r²SCAN+rVV10 gives a vertical BN/BiOI heterostructure of monolayers a binding energy of 13.3 meV/Å², a spacing of 3.61 Å and an interface dipole of -0.0996 eV. r²SCAN+rVV10 gives a vertical ZrSeS/MoTeS heterostructure of monolayers a binding energy of 15.47 meV/Å², a spacing of 3.299 Å and an interface dipole of 0.001 eV.